1. Ba₄CaMo₃O₁₂ (Immm, orthorhombic): r2SCAN+U me* (DOS) 1.4 mₑ, Nc at 300 K 4.3e+19 cm⁻³, CB1–CB2 separation within the CBM spin channel 0.13 eV, effective mass of a hole (m*h) 3.9 mₑ, DOS effective mass m*_DOS (holes) 4.7 mₑ, effective density of states in the valence band at 300 K 2.5e+20 cm⁻³